First-principles data

MgBeGe2P4 (space group I-4), ε_biax = +2% in the (110) plane | HSE06 hybrid DFT | lowest optical phonon frequency at Γ (imaginary shown as negative) 128.5 cm^-1